Calculations on Y2Au2ZnHg2 (P-1) (P-1 order with 25% unlike pairs) with DFT-HSE06 yield a calculated band gap of 0.00 eV.
Calculations on C₈H₁₈BrNO₂SZn (P1̄, No. 2) with DFT-HSE06 yield a calculated band gap of 5.56 eV.
Measurements on unstrained SiC (phase not stated) find a band gap of 2.3 eV (298 K, one of two polymorphs). Calculations on SiC (P3m1) (+1% uniaxial strain along [1-100]) with B1WC yield a calculated band gap of 2.63 eV.
With HSEsol+SOC, we obtain for intermetallic La₄Au₃Zn (Pmm2, No. 25) a calculated band gap of 0.00 eV.
Calculations on a randomly substituted solid solution of YCr₀.₂₅Mn₀.₇₅O₃ (Pnma, No. 62) with DFT-HSE06 yield a calculated band gap of 1.91 eV.
Experimentally, ZnSnSb2 (phase not stated) has a band gap of 0.4 eV (298 K). With HISS, we obtain for ZnSnSb2 (Cm) a calculated band gap of 0.00 eV.
Calculations on hafnium iridium nickel silicide (HfIrNiSi₂) (Cccm, No. 66) with SCAN yield a calculated band gap of 0.00 eV.
With WC, we obtain for the (112̄0) surface plane of Sr₃SSe₂ (P3̄m1, No. 164) (10.8 Å thin film) a calculated band gap of 1.75 eV.